Simulation summary

Crystal  Symmetry  System  Theory  Volume [Å³/atom]
tetragonal Sr₂Pd₃GaSi₄  P4̄m2, no. 115  -  DFT (r2SCAN)  18.6
monoclinic Y₆As₂Sb₃Bi  C2/m, no. 12  -1.5% biaxial strain in the (001) plane  PET-OMAD-S (machine-learned potential)  26.7
Rb5GaI6  C2/m  -  r²SCAN+rVV10  46.2
trigonal Ag₃Sc₇O₁₂  P3̄1m, no. 162  -  r²SCAN+rVV10  13.2
trigonal WTiSi₃C₅  P3m1, no. 156  -2.4% uniaxial strain along [11-20]  DFT (r2SCAN)  11.3
tetragonal Ca₃LaFe₄C₄  I4mm, no. 107  -0.5% biaxial strain in the (100) plane  DFT (r2SCAN)  16.2
tetragonal ZnSnBi₂  I4̄2d, no. 122  -  DFT (r2SCAN)  34.7
monoclinic RbCuMgCl₆  C2, no. 5  -  r²SCAN+rVV10  27.2
monoclinic Ti₈LiPtCu₂  C2/m, no. 12  -  MACE-MPA-0 (machine-learned potential)  15.5
LiV3OF11  P21  -  r²SCAN+U+rVV10  11.8
rhombohedral TiTa₅Ge₃  R3, no. 146  -  PET-OMat-S (machine-learned potential)  18.2
orthorhombic RuOF₃  P2₁2₁2₁, no. 19  -  DFT (r2SCAN)  12.1